Compound & Space group & Case & Theory & Remark & Result & observed \\
\hline
amorphous Si64C26O10 at 2.358 g/cm³ & - & - & r2SCAN+rVV10 & a learned potential made the glass & vibrational entropy (300 K) 1.80 k_B per atom; E$_{ZPE}$ 83.1 meV atom⁻¹ & - \\
V$_3$Mo$_5$ & Im$\bar{3}$m & - & PET-OMAD-S (machine-learned potential) & - & lowest optical phonon frequency at Γ (imaginary shown as negative) 179.7 cm-1; coefficient of linear expansion at 300 K averaged over the three principal axes 5.891 ×10⁻⁶ K⁻¹; Grüneisen constant γ at 300 K 1.531; isobaric heat capacity at 300 K 184.32 J/(mol K); third-law entropy at 298.15 K 215.68 J/(mol K) & - \\
ordered RhAl$_{0.5}$In$_{0.5}$ & Fm$\bar{3}$m & superlattice with a 1 + 1 repeat & PBEsol+DMFT & - & electronic heat capacity coefficient 2.522 mJ/(mol K²) & - \\
Cu$_9$Ag & P4/mmm & - & r²SCAN & - & energy above the convex hull 42 meV atom⁻¹; cohesive energy per atom 3.75 eV per atom; Fermi-level density of states 0.28 per eV per atom; unrenormalised electronic heat capacity coefficient 6.7 mJ/(mol K²); crystal density 9.36 g/cm^3 & - \\
ZrPdGe$_2$ & P4/nmm & lattice parameters set to ZrAuGe$_2$ values & PBEsol+DMFT & - & electronic heat capacity coefficient 5.456 mJ/(mol K²) & - \\
Li3Pd4Sb & I4/mmm & - & r²SCAN & - & energy above the convex hull 7 meV atom⁻¹; cohesive energy per atom 3.49 eV per atom; Fermi-level density of states 0.28 per eV per atom; unrenormalised electronic heat capacity coefficient 5.20 mJ/(mol K²); crystal density 8.19 g/cm^3; formation enthalpy with spin-orbit coupling -0.529 eV per atom & - \\
Ta$_2$NbRe & Fm$\bar{3}$m & - & PBEsol+DMFT & - & electronic heat capacity coefficient 7.828 mJ/(mol K²) & - \\
Hf$_2$Nb$_2$C$_3$ & C2/m & - & r²SCAN & - & energy above the convex hull 20 meV atom⁻¹; cohesive energy per atom 7.77 eV per atom; Fermi-level density of states 0.30 per eV per atom; unrenormalised electronic heat capacity coefficient 4.97 mJ/(mol K²); crystal density 10.23 g/cm^3; formation enthalpy with spin-orbit coupling -0.855 eV per atom & - \\
Hf$_2$Co$_6$B & Fm$\bar{3}$m & (111) slab, film 8.6 angstroms in thickness & PBEsol+DMFT & - & electronic heat capacity coefficient 37.764 mJ/(mol K²) & - \\
Ag8CuF6 & P-1 & - & r²SCAN & - & energy above the convex hull 82 meV atom⁻¹; cohesive energy per atom 3.10 eV per atom; Fermi-level density of states 0.14 per eV per atom; unrenormalised electronic heat capacity coefficient 5.0 mJ/(mol K²); crystal density 8.00 g/cm^3 & - \\
WCo & P4/mmm & - & PBEsol+DMFT & - & electronic heat capacity coefficient 3.134 mJ/(mol K²) & - \\
Fe$_4$RhPd$_5$ & C2/m & - & r²SCAN & - & energy above the convex hull 53 meV atom⁻¹; cohesive energy per atom 4.58 eV per atom; Fermi-level density of states 0.80 per eV per atom; unrenormalised electronic heat capacity coefficient 18.9 mJ/(mol K²); crystal density 10.23 g/cm^3 & - \\
SrFeF$_4$ & I4/mcm & - & r2SCAN+U & - & constant-volume heat capacity (Cv, 50 K) 33.0 J/(mol K); constant-volume heat capacity (Cv, 100 K) 75.0 J/(mol K); constant-volume heat capacity (Cv, 200 K) 117.6 J/(mol K); constant-volume heat capacity (Cv, 298 K) 132.6 J/(mol K); constant-volume heat capacity (Cv, 600 K) 145.2 J/(mol K); constant-volume heat capacity (Cv, 1000 K) 148.2 J/(mol K) & - \\
K$_2$CuCrS$_4$ & Fddd & - & r2SCAN+rVV10 & - & energy above the convex hull 44 meV atom⁻¹; cohesive energy per atom 3.73 eV per atom; Fermi-level density of states 0.45 per eV per atom; unrenormalised electronic heat capacity coefficient 8.48 mJ/(mol K²); crystal density 2.84 g/cm^3 & - \\
TeO$_2$ & P2$_1$/c & - & a learned potential, harmonic, at constant volume, without any electrons' part, on a structure that the potential relaxed and DFT didn't & - & MLIP harmonic C$_V$(298 K) 56.7 J/(mol K) & TeO2 (P41212): heat capacity = 15.268 cal/(mol K) (298 K) \\
Mg$_2$SrS$_3$ & P$\bar{3}$m1 & - & GGA-PBEsol & - & lowest optical phonon frequency at Γ (imaginary shown as negative) 105.1 cm-1; coefficient of linear expansion at 300 K averaged over the three principal axes 15.36 ×10⁻⁶ K⁻¹; α$_{⊥c}$(300 K) 15.66 ×10⁻⁶ K⁻¹; c-axis coefficient of thermal expansion (CTE) at 300 K 14.75 ×10⁻⁶ K⁻¹; Grüneisen constant γ at 300 K 1.647; isobaric heat capacity at 300 K 141.30 J/(mol K) & - \\
RbIrWO$_6$ & Imma & - & r²SCAN & - & energy above the convex hull 55 meV atom⁻¹; cohesive energy per atom 5.38 eV per atom; Fermi-level density of states 0.21 per eV per atom; unrenormalised electronic heat capacity coefficient 4.50 mJ/(mol K²); crystal density 7.01 g/cm^3; formation enthalpy with spin-orbit coupling -1.737 eV per atom & - \\
Y$_3$Co$_8$Sn$_4$ & P6$_3$mc & - & r²SCAN & - & energy above the convex hull 83 meV atom⁻¹; cohesive energy per atom 4.49 eV per atom; Fermi-level density of states 0.56 per eV per atom; unrenormalised electronic heat capacity coefficient 19.7 mJ/(mol K²); crystal density 7.86 g/cm^3; formation enthalpy with spin-orbit coupling -0.273 eV per atom & - \\
Na$_4$OsH$_6$ & R$\bar{3}$c & - & r²SCAN & - & S$_{vib}$ at 50 K 22 J/(mol K); S$_{vib}$ at 100 K 66 J/(mol K); S$_{vib}$ at 200 K 141 J/(mol K); S$_{vib}$ at 298 K 198 J/(mol K); S$_{vib}$ at 600 K 331 J/(mol K); S$_{vib}$ at 1000 K 451 J/(mol K) & - \\
NbPt$_3$ & I4/mmm & - & PBEsol+DMFT & - & electronic heat capacity coefficient 5.360 mJ/(mol K²) & - \\
Ca2Ni3Al9 & Cmcm & - & r²SCAN & - & energy above the convex hull 2 meV atom⁻¹; cohesive energy per atom 4.10 eV per atom; Fermi-level density of states 0.18 per eV per atom; unrenormalised electronic heat capacity coefficient 6.0 mJ/(mol K²); crystal density 3.75 g/cm^3 & - \\
Sc$_2$Pd$_3$Au$_3$ & R32 & - & r²SCAN & - & energy above the convex hull 99 meV atom⁻¹; cohesive energy per atom 4.55 eV per atom; Fermi-level density of states 0.51 per eV per atom; unrenormalised electronic heat capacity coefficient 9.68 mJ/(mol K²); crystal density 11.97 g/cm^3; formation enthalpy with spin-orbit coupling -0.731 eV per atom & - \\
Co$_5$Al$_4$Pb & P4/mmm & - & PBEsol+DMFT & - & electronic heat capacity coefficient 15.90 mJ/(mol K²) & - \\
Sc$_5$RhAu$_4$ & P4/mmm & - & PBEsol+DMFT & - & electronic heat capacity coefficient 16.46 mJ/(mol K²) & - \\